| Crystal | Symmetry | Functional | Result |
|---|---|---|---|
| tetragonal FeCo2SnN | P4/mmm | r²SCAN + spin-orbit coupling | magnetic anisotropy constant K -2.14 MJ/m³; magnetocrystalline anisotropy energy -0.26 meV per magnetic atom; spin part of the magnetisation 0.22 T |
| trigonal NbMnGaC | P-3m1 | r²SCAN + spin-orbit coupling | magnetic anisotropy constant K 0.36 MJ/m³; magnetocrystalline anisotropy energy 0.12 meV per magnetic atom; magnetocrystalline anisotropy field μ₀H_A 1.6 T; hardness parameter κ 1.20; theoretical (BH)_max 62 kJ/m³; spin part of the magnetisation 0.56 T |